Computed values

La3RuBi (R3m); PBEsol+DMFT; electronic heat capacity coefficient γ 10.885 mJ/(mol K²)
Ti2Cu3 (Cmcm), [001], [100] shear strain component = +1.5%; PBEsol+DMFT; electronic heat capacity coefficient γ 30.265 mJ/(mol K²)
Pt7GaGe2 (I4/mmm); DFT-r2SCAN; energy above hull 28 meV/atom; cohesive energy 5.46 eV/atom; states at Fermi level 0.41 per eV per atom; unenhanced Sommerfeld coefficient 9.7 mJ/(mol K²); density 16.49 g/cm³; formation energy with spin-orbit coupling -0.380 eV/atom
RhPd2Pt5 (Fmmm); DFT-r2SCAN; energy above hull 6 meV/atom; cohesive energy 5.28 eV/atom; states at Fermi level 1.10 per eV per atom; unenhanced Sommerfeld coefficient 20.72 mJ/(mol K²); density 17.79 g/cm³; formation energy with spin-orbit coupling -0.032 eV/atom
TiV4CrGa2 (R3m), double counting: fixed, bands: pbesol, kelvin: 600; PBEsol+DMFT at 600 K with a fixed double counting; magnetic ions' share of the states at the poorer edge of the gap by DMFT, taken as 0 if there is no gap or a wide band sets it 0.00 %; electronic heat capacity coefficient by DMFT 19.2 mJ/(mol K²)
PrAgSb2 (P4/nmm); r²SCAN+rVV10 (remark: 4f levels left out); energy above hull 0.0 meV/atom; states at Fermi level 0.20 per eV per atom; unenhanced Sommerfeld coefficient 1.92 mJ/(mol K²); density 7.94 g/cm³; formation energy with spin-orbit coupling -0.803 eV/atom
Rh5NiAl4 (P4/mmm); PBEsol+DMFT; electronic heat capacity coefficient γ 28.78 mJ/(mol K²)
Hf2Fe5GeB2 (P4/mbm); DFT-r2SCAN; energy above hull 196 meV/atom; cohesive energy 5.52 eV/atom; states at Fermi level 0.45 per eV per atom; unenhanced Sommerfeld coefficient 10.6 mJ/(mol K²); density 10.42 g/cm³; formation energy with spin-orbit coupling -0.296 eV/atom
AgCo2SbTe4 (I-42m); PBEsol+DMFT; electronic heat capacity coefficient γ 38.912 mJ/(mol K²)
CrC (Fm-3m), +0.8% biaxial strain in the (110) plane; PBEsol+DMFT; electronic heat capacity coefficient γ 10.284 mJ/(mol K²)
Ni12ZnGa3 (P4/mmm); DFT-r2SCAN; energy above hull 6 meV/atom; cohesive energy 4.35 eV/atom; states at Fermi level 0.54 per eV per atom; unenhanced Sommerfeld coefficient 20.3 mJ/(mol K²); density 9.18 g/cm³
Ca5Y (P4/mmm); DFT-r2SCAN; energy above hull 52 meV/atom; cohesive energy 2.37 eV/atom; states at Fermi level 1.09 per eV per atom; unenhanced Sommerfeld coefficient 15.42 mJ/(mol K²); density 1.95 g/cm³
CuGeSiP3 (Cm); DFT-r2SCAN; vibrational entropy (50 K) 9.6 J/(mol K); vibrational entropy (100 K) 36.6 J/(mol K); vibrational entropy (200 K) 94.2 J/(mol K); vibrational entropy (298 K) 141.6 J/(mol K); vibrational entropy (600 K) 237.0 J/(mol K); vibrational entropy (1000 K) 311.4 J/(mol K)
TaNi (Pm-3m); PBEsol+DMFT; electronic heat capacity coefficient γ 7.322 mJ/(mol K²)
Hf2TiS2Se4 (P3m1), biaxial ε_∥ = -1.5%, (0001) plane; PBEsol+DMFT; electronic heat capacity coefficient γ 1.881 mJ/(mol K²)
Pd2PtAg5 (Pbam); DFT-r2SCAN; energy above hull 26 meV/atom; cohesive energy 3.58 eV/atom; states at Fermi level 0.33 per eV per atom; unenhanced Sommerfeld coefficient 6.24 mJ/(mol K²); density 12.05 g/cm³; formation energy with spin-orbit coupling -0.045 eV/atom
SrMgIr (Pnma); DFT-r2SCAN; energy above hull 77 meV/atom; cohesive energy 3.80 eV/atom; states at Fermi level 0.45 per eV per atom; unenhanced Sommerfeld coefficient 3.15 mJ/(mol K²); density 7.36 g/cm³; formation energy with spin-orbit coupling -0.223 eV/atom
NaNbO2 (P63/mmc); DFT-PBEsol; entropy at 298.15 K 67.84 J/(mol K)
TiNb2Ge2 (P4/mbm); PBEsol+DMFT; electronic heat capacity coefficient γ 3.950 mJ/(mol K²)
Ag3CrO4F (P-43m); DFT-r2SCAN; isochoric heat capacity (50 K) 78.3 J/(mol K); isochoric heat capacity (100 K) 125.1 J/(mol K); isochoric heat capacity (200 K) 166.5 J/(mol K); isochoric heat capacity (298 K) 186.3 J/(mol K); isochoric heat capacity (600 K) 210.6 J/(mol K); isochoric heat capacity (1000 K) 218.7 J/(mol K)
Ti3SbTe3 (P63/m); r²SCAN+rVV10; energy above hull 6 meV/atom; cohesive energy 4.36 eV/atom; states at Fermi level 0.39 per eV per atom; unenhanced Sommerfeld coefficient 6.44 mJ/(mol K²); density 5.78 g/cm³; formation energy with spin-orbit coupling -0.777 eV/atom
Cu3AuIn (Imma); DFT-r2SCAN; energy above hull 74 meV/atom; cohesive energy 3.54 eV/atom; states at Fermi level 0.26 per eV per atom; unenhanced Sommerfeld coefficient 3.05 mJ/(mol K²); density 11.39 g/cm³; formation energy with spin-orbit coupling -0.047 eV/atom
AmI3 (Cmcm); r²SCAN+rVV10; energy above hull 0.0 meV/atom; cohesive energy 3.10 eV/atom; states at Fermi level 0.64 per eV per atom; unenhanced Sommerfeld coefficient 6.04 mJ/(mol K²); density 6.92 g/cm³; formation energy with spin-orbit coupling -1.360 eV/atom; vs experiment: density = 6.95 g/cm³ (PuBr3 type)
NbCoB (P21/m); DFT-r2SCAN; energy above hull 30 meV/atom; cohesive energy 6.32 eV/atom; states at Fermi level 0.41 per eV per atom; unenhanced Sommerfeld coefficient 2.91 mJ/(mol K²); density 8.24 g/cm³